## 1T-ZrS2 in P-3m1, interstitial H
HSE06 hybrid DFT results
remark: further charges may be stable
transition level above valence band (+1/-1): 1.64 eV
transition level below conduction band (+1/-1): 0.07 eV

## amorphous HfO2, Sn on Hf's site, mean over sites
HSE06 hybrid DFT results
remark: this method failed its lab check; a learned potential made the glass
transition level above valence band (0/-1): 4.44 eV
transition level below conduction band (0/-1): 1.17 eV
transition level above valence band (-1/-2): 3.11 eV
transition level below conduction band (-1/-2): 2.50 eV
transition level above valence band (0/-2): 3.78 eV
transition level below conduction band (0/-2): 1.84 eV

## Ag2SnSe3 in Imm2, V_Ag
HSE06 hybrid DFT results
transition level above valence band (0/-1): 0.08 eV
transition level below conduction band (0/-1): 0.03 eV

## MgZn2N2 in P-3m1, Li_Mg
DD-RSH-CAM results
transition level above valence band (0/-1): 0.01 eV
transition level below conduction band (0/-1): 1.61 eV

## ordered Cd0.5Zn0.5Te in P3m1, Li_Cd
HSE06 hybrid DFT results
transition level above valence band (0/-1): 0.08 eV
transition level below conduction band (0/-1): 1.61 eV

## Li2ScIO6 in R3, Mg_Sc
r2SCAN with HSE06 band edges results
remark: further charges may be stable
transition level above valence band (0/-1): 1.36 eV
transition level below conduction band (0/-1): 3.31 eV

## SrCuScSe3 in P21/m, interstitial H
r2SCAN with HSE06 band edges results
transition level above valence band (+1/-1): 0.93 eV
transition level below conduction band (+1/-1): 0.37 eV

## Ca3Ge2As4 in P21/c, S_As, 4e site (0.0, 0.56, 0.75)
DD-RSH-CAM results
transition level above valence band (+1/-1): 1.09 eV
transition level below conduction band (+1/-1): 0.17 eV

## Cu3Ga3SiSe8 in P-4, P on Si's site
HSE06 hybrid DFT results
transition level above valence band (+1/0): 1.26 eV
transition level below conduction band (+1/0): 0.72 eV
transition level above valence band (0/-1): 1.27 eV
transition level below conduction band (0/-1): 0.71 eV

## BaSi7P10 in P1, H_i
HSE06 hybrid DFT results
transition level above valence band (+1/0): 1.35 eV
transition level below conduction band (+1/0): 0.03 eV
transition level above valence band (0/-1): 1.38 eV
transition level below conduction band (0/-1): 0.00 eV

## orthorhombic lead zirconium oxide, Pb_i
r2SCAN with HSE06 band edges results
transition level above valence band (+4/+2): 1.49 eV
transition level below conduction band (+4/+2): 2.37 eV
transition level above valence band (-1/-2): 3.03 eV
transition level below conduction band (-1/-2): 0.83 eV
transition level above valence band (-2/-4): 3.48 eV
transition level below conduction band (-2/-4): 0.38 eV

## ordered Mg0.5Cd0.5Te in Pmc21, Te_i
r2SCAN+rVV10 with HSE06 band edges results
remark: further charges may be stable
transition level above valence band (+2/+1): 0.17 eV
transition level below conduction band (+2/+1): 2.25 eV
transition level above valence band (+1/0): 0.48 eV
transition level below conduction band (+1/0): 1.93 eV
transition level above valence band (0/-2): 2.27 eV
transition level below conduction band (0/-2): 0.14 eV